Computed values

Calculations on monoclinic dicopper tin trisulfide with DFT-r2SCAN yield a shear modulus of 29.5 GPa, a Young's modulus of 78.1 GPa, a Poisson ratio of 0.33, a density of 4.74 g/cm³, a hydrostatic bulk modulus of 74.7 GPa and a universal anisotropy index of 0.92. Experiment gives it a density of 4.708 g/cm³ (monoclinic, X-ray density).
Calculations on Tb₄Fe₂Ni₂C₄H (space group P4₂/mmc, tetragonal) with DFT-r2SCAN yield a shear modulus of 63 GPa and a Young's modulus of 163 GPa.
With DFT-r2SCAN, we obtain for SrPd2GeSi (space group I4mm) a shear modulus of 41.4 GPa, a Young's modulus of 108 GPa, a Poisson ratio of 0.30, a density of 6.95 g/cm³, a hydrostatic bulk modulus of 91.5 GPa and a universal anisotropy index of 0.36.
Calculations on β-divanadium nitride (space group P3̄1m, trigonal) with DFT-r2SCAN yield a shear modulus of 151 GPa and a Young's modulus of 385 GPa.